Calculated properties

When RbPbGaTe3 [Cmcm] is calculated with r²SCAN+rVV10, the main component V_zz of the EFG tensor at Ga is -6.63 ×10²¹ V/m², the gallium electric field gradient (EFG) asymmetry parameter is 0.45, the magnitude of the Ga quadrupole coupling constant is 27.4 MHz and the max. NQR freq. (Ga) is 14.2 MHz.
When Sr2Cu2In [C2/c] is calculated with r2SCAN, the main component V_zz of the EFG tensor at Sr is 3.95 ×10²¹ V/m², the strontium electric field gradient (EFG) asymmetry parameter is 0.70, the magnitude of the Sr quadrupole coupling constant is 29.1 MHz, the max. NQR freq. (Sr) is 4.66 MHz, the main component V_zz of the EFG tensor at Cu is 5.91 ×10²¹ V/m² and the copper electric field gradient (EFG) asymmetry parameter is 0.19.
We ran r2SCAN on La2MnNi3P4 [P-4m2] and found that its main component V_zz of the EFG tensor at La is -0.52 ×10²¹ V/m², its lanthanum electric field gradient (EFG) asymmetry parameter is 0.98, its magnitude of the La quadrupole coupling constant is 2.61 MHz, its max. NQR freq. (La) is 0.501 MHz, its main component V_zz of the EFG tensor at Mn is 0.73 ×10²¹ V/m² and its manganese electric field gradient (EFG) asymmetry parameter is 0.00.
When orthorhombic InSc3 [#59] is calculated with r2SCAN, the main component V_zz of the EFG tensor at In is 4.38 ×10²¹ V/m², the indium electric field gradient (EFG) asymmetry parameter is 0.30, the magnitude of the In quadrupole coupling constant is 81.7 MHz and the max. NQR freq. (In) is 13.5 MHz.
When rhombohedral NbSr3NaO6 [#167] is calculated with r2SCAN, the main component V_zz of the EFG tensor at Na is -1.52 ×10²¹ V/m², the sodium electric field gradient (EFG) asymmetry parameter is 0.00, the magnitude of the Na quadrupole coupling constant is 3.83 MHz, the max. NQR freq. (Na) is 1.92 MHz, the main component V_zz of the EFG tensor at Sr is -5.55 ×10²¹ V/m² and the strontium electric field gradient (EFG) asymmetry parameter is 0.05.
When hexagonal AlSr [#194] is calculated with r²SCAN+rVV10, the main component V_zz of the EFG tensor at Sr is -0.18 ×10²¹ V/m², the strontium electric field gradient (EFG) asymmetry parameter is 0.00, the magnitude of the Sr quadrupole coupling constant is 1.35 MHz and the max. NQR freq. (Sr) is 0.225 MHz.
We ran r2SCAN on hexagonal InPt2Mg4Ge [#187] and found that its main component V_zz of the EFG tensor at In is 29.6 ×10²¹ V/m², its indium electric field gradient (EFG) asymmetry parameter is 0.00, its magnitude of the In quadrupole coupling constant is 552 MHz, its max. NQR freq. (In) is 92.0 MHz, its main component V_zz of the EFG tensor at Ge is 10.7 ×10²¹ V/m² and its germanium electric field gradient (EFG) asymmetry parameter is 0.00.
When orthorhombic GaCu2SrSi [#44] is calculated with r2SCAN, the main component V_zz of the EFG tensor at Sr is 2.97 ×10²¹ V/m², the strontium electric field gradient (EFG) asymmetry parameter is 0.95, the magnitude of the Sr quadrupole coupling constant is 21.9 MHz, the max. NQR freq. (Sr) is 3.37 MHz, the main component V_zz of the EFG tensor at Ga is -3.15 ×10²¹ V/m² and the gallium electric field gradient (EFG) asymmetry parameter is 0.00.
We ran r²SCAN+U on trigonal Mn2MgRb3F9 [#164] and found that its main component V_zz of the EFG tensor at Mg is 0.072 ×10²¹ V/m², its magnesium electric field gradient (EFG) asymmetry parameter is 0.00, its magnitude of the Mg quadrupole coupling constant is 0.347 MHz, its max. NQR freq. (Mg) is 0.104 MHz, its main component V_zz of the EFG tensor at Mn is -0.126 ×10²¹ V/m² and its manganese electric field gradient (EFG) asymmetry parameter is 0.00.
When monoclinic Cs2SiSe3 [#12] is calculated with r²SCAN+rVV10, the main component V_zz of the EFG tensor at Si is -3.18 ×10²¹ V/m² and the silicon electric field gradient (EFG) asymmetry parameter is 0.75.
When Na2GaCrF8 [Cmmm] is calculated with r²SCAN+U, the main component V_zz of the EFG tensor at Na is -1.03 ×10²¹ V/m², the sodium electric field gradient (EFG) asymmetry parameter is 0.69, the magnitude of the Na quadrupole coupling constant is 2.59 MHz, the max. NQR freq. (Na) is 1.39 MHz, the main component V_zz of the EFG tensor at Ga is -10.2 ×10²¹ V/m² and the gallium electric field gradient (EFG) asymmetry parameter is 0.64.
We ran r2SCAN on trigonal Zr2HfLi6N6 [#162] and found that its main component V_zz of the EFG tensor at N is 0.40 ×10²¹ V/m², its nitrogen electric field gradient (EFG) asymmetry parameter is 0.45, its magnitude of the N quadrupole coupling constant is 0.200 MHz and its max. NQR freq. (N) is 0.173 MHz.
We ran r²SCAN+U on trigonal Mo2NiTlO8 [#164] and found that its main component V_zz of the EFG tensor at Mo is 6.85 ×10²¹ V/m², its molybdenum electric field gradient (EFG) asymmetry parameter is 0.03, its magnitude of the Mo quadrupole coupling constant is 3.64 MHz and its max. NQR freq. (Mo) is 1.09 MHz.
When monoclinic AuPdRhLa2 [#11] is calculated with r2SCAN, the main component V_zz of the EFG tensor at Rh is -12.3 ×10²¹ V/m², the rhodium electric field gradient (EFG) asymmetry parameter is 0.88, the main component V_zz of the EFG tensor at Pd is 9.59 ×10²¹ V/m², the magnitude of the Pd quadrupole coupling constant is 153 MHz and the max. NQR freq. (Pd) is 45.9 MHz.
When tetragonal In4ScY3 [#123] is calculated with r2SCAN, the main component V_zz of the EFG tensor at Sc is 0.30 ×10²¹ V/m², the scandium electric field gradient (EFG) asymmetry parameter is 0.00, the magnitude of the Sc quadrupole coupling constant is 1.60 MHz and the max. NQR freq. (Sc) is 0.343 MHz.
When orthorhombic Cu2YGe [#63] is calculated with r2SCAN, the main component V_zz of the EFG tensor at Ge is 7.34 ×10²¹ V/m², the germanium electric field gradient (EFG) asymmetry parameter is 0.43, the magnitude of the Ge quadrupole coupling constant is 34.8 MHz and the max. NQR freq. (Ge) is 5.71 MHz.